r²SCAN+U gives Ni3Mo2O11Se (P-1, No. 2) a rate of change of the band gap with pressure of -6.3 meV/GPa, a calculated ∂E_g/∂(ln V) of 0.77 eV, a calculated dE_g^dir/d ln V of 0.96 eV, a logarithmic volume derivative of the magnetic moment of -0.03 and a bulk modulus (K) of 123 GPa.
r2SCAN meta-GGA gives the 155Gd Mössbauer spectrum of GdCuO2 (R-3m) an isomer shift δ at the Gd site referred to a source embedded in SmPd3 of 0.54 mm/s, a Gd Mössbauer quadrupole coupling constant e²qQ of 11.00 mm/s, a V_zz at the Gd nucleus of 25.0 ×10²¹ V/m² and a (V_xx − V_yy)/V_zz at the Gd site of 0.00.
r2SCAN meta-GGA gives Er2SmK3O6 (C2/m, No. 12) (remark: 4f levels left out) a calculated E_g^dir of 4.54 eV.
AM05 gives AlAuSc2 (P4/mmm, No. 123) a formation energy from the elements of -0.6 eV atom⁻¹.
r2SCAN meta-GGA gives ScDyCaSe4 (Pnma, No. 62) a formation energy from the elements of -2.1 eV atom⁻¹.
r²SCAN+rVV10 predicts that a film of hexagonal Ti2AlC (0001) on 6H silicon carbide (0001)B has a smallest cross-interface atomic separation of 2.29 angstrom and an interfacial dipole energy of -0.22 eV.
HSE06 hybrid DFT predicts that NaYCo2F8 (Cmmm) has a calculated E_g^dir of 5.05 eV.
HSE06 hybrid DFT gives C17H15ClN2O5 (P-1, No. 2) a calculated band gap E_g of 2.8 eV.
r2SCAN meta-GGA predicts that Pd3Rh3V2 (Pmmm, No. 47) has a volume per atom of 14 Å³/atom.
r2SCAN meta-GGA predicts that Al2Ga2SrBa (P4mm, No. 99) has an elastic tensor component C11 of 81.4 GPa, an elastic tensor component C12 of 17.6 GPa, an elastic tensor component C13 of 20.8 GPa, an elastic tensor component C33 of 38.3 GPa, an elastic tensor component C44 of 26.8 GPa and an elastic tensor component C66 of 40.6 GPa.
r2SCAN meta-GGA predicts that In7CuSr2 (P-4m2, No. 115) has a 4d-projected local density of states at the Fermi level per eV per strontium atom of 0.25, a 3d-projected local density of states at the Fermi level per eV per copper atom of 0.080, a 5s-projected local density of states at the Fermi level per eV per indium atom of 0.040 and a 5p-projected local density of states at the Fermi level per eV per indium atom of 0.22.
r2SCAN meta-GGA gives Ga6PtCa2 (P-3m1, No. 164) a N(E_F) including spin-orbit coupling of 0.37 per eV per atom.
r2SCAN meta-GGA predicts that GaCo3Zr3 (Cmcm, No. 63) has a real part of the dielectric function at 633 nm of 1.5 and an ε_2 at 633 nm of 25.
r2SCAN meta-GGA predicts that Ga2CoTi2 (I41/amd, No. 141) has a local magnetic moment on Ti of 0.23 μ_B.
r2SCAN meta-GGA predicts that CuRhTi (C2/c, No. 15) (+4.5% biaxial strain in the (010) plane) (remark: without LO-TO splitting) has a highest Γ-point phonon frequency of 265 cm⁻¹.
HSE06 with spin–orbit coupling gives rock-salt cadmium sulfide (Fm-3m, No. 225) a 900 K intrinsic carrier concentration of 1.2e+17 cm⁻³.